Simulation summary

| crystal | space group | case | functional | remark | result |
|---|---|---|---|---|---|
| cubic Yb2La2Sb3 | I213 | - | r²SCAN | the magnetic order is undecided | highest magnetic moment on any atom 0.16 μ_B; saturation magnetic polarisation Js 0.04 T; absolute DOS spin polarization at EF 46 %; E(lowest non-FM order) − E(FM) 3 meV per magnetic atom |
| cubic ZnCuN | F-43m | - | r²SCAN | - | electronic density of states near the Fermi level (within about 0.2 eV) 0.121 states/eV per atom |
| orthorhombic MnCuNaS2 | Fdd2 | - | r²SCAN | - | net magnetization 0.00 μB per atom |
| tetragonal PtRhMgSc | P42/mmc | - | r²SCAN | - | r2SCAN plasma frequency 4.68 eV; electrical resistivity of a square nanowire 8 nm wide at 300 K (r2SCAN) 8.2 μΩ-cm; electrical resistivity due to phonon scattering at 77 K, calculated with Ziman's formula and the r2SCAN functional 1.26 μΩ-cm; r2SCAN relative temperature coefficient of the electron-phonon resistivity, d(ln ρ)/dT, at 300 K 0.36 % per K; τ_Drude(300 K) 29.0 fs; ratio of the largest to the smallest principal resistivity calculated with r2SCAN 1.77 |
| SnPtS2Se2 | P2/m | - | r2SCAN+D3(BJ) | - | average volume per atom 22.5 Å3/atom |
| triclinic TlMnO4H3 | P-1 | - | r2SCAN+U+rVV10 | - | average volume per atom 10.0 Å3/atom |
| tetragonal NiK4O4 | P42/nmc | - | r²SCAN | - | theoretical density 2.93 g/cm³; energy above the convex hull of competing phases 32 meV atom⁻¹; energy of cohesion 3.44 eV per atom |
| trigonal NbTaCN | P3m1 | under 7.5 GPa | GGA-PBEsol | - | lattice parameter along the a axis 2.986 Å; unit cell dimension c 5.405 Å; theoretical density 11.93 g/cm³; mean nearest-neighbour (NN) spacing 2.182 Å; shortest C nearest-neighbour distance 2.175 Å; maximum first-shell C–neighbour separation r_max 2.175 Å |